DFT results

MS-PBEl gives RaAs2O6 (P-31m, No. 162) a conventional cell volume (9 atoms) of 130.2 Å³. r2SCAN predicts that Pd7CuAs2 (I4/mmm) has a conventional cell volume (20 atoms) of 313.8 Å³. r2SCAN gives BaAu2SnS2Se2 (C2, No. 5) a conventional cell volume (16 atoms) of 452.9 Å³. PET-MAD-S 1.6 (machine-learned potential) gives In4AsN3 (P-43m) a conventional cell volume of 146.6 Å³, a number of formula units Z of 1 and a volume per atom of 18.32 Å³.